Simulation summary

rhombohedral Mn2Ga3AlO8 (R-3m)
functional: r2SCAN+U
total magnetic moment: 0.00 μB/formula unit

rock salt cobalt(II) oxide
functional: r²SCAN
remark: in its own antiferromagnetic order
net magnetic moment: 0.00 μB/formula unit